First-principles data

Crystal	Space group	Functional	Result
Ga2 Pd9 Sn1	P4/mmm, no. 123	DFT-r2SCAN	average Pd Bader charge -0.25 e; average Ga Bader charge 0.69 e; average Sn Bader charge 0.89 e
Ba3 Cu2 Ho2 O10 Pt1	C2/m, no. 12	r2SCAN+U	average Ba Bader charge 1.58 e; average Ho Bader charge 2.16 e; average Cu Bader charge 1.05 e; average Pt Bader charge 1.45 e; average O Bader charge -1.26 e
Fe7 P4	P-6m2, no. 187	DFT-r2SCAN	average Fe Bader charge 0.45 e; average P Bader charge -0.79 e
Mo1 Nd2 O12 Te3	Pnma, no. 62	r2SCAN+rVV10	average Nd Bader charge 2.30 e; average Mo Bader charge 2.72 e; average Te Bader charge 2.41 e; average O Bader charge -1.21 e
Nb1 Sc1 Zr3	P-1, no. 2	DFT-r2SCAN	average Sc Bader charge 1.10 e; average Zr Bader charge -0.06 e; average Nb Bader charge -0.93 e
Rh2Te	Pnma	DFT-r2SCAN	average Rh Bader charge -0.18 e; average Te Bader charge 0.37 e
B2 In1 Rh5 Sc2	P4/mbm, no. 127	DFT-r2SCAN	average Sc Bader charge 1.66 e; average Rh Bader charge -0.72 e; average In Bader charge 0.46 e; average B Bader charge -0.10 e
MnCo5Ga2	I4/mmm	DFT-r2SCAN	average Mn Bader charge 0.52 e; average Co Bader charge -0.19 e; average Ga Bader charge 0.23 e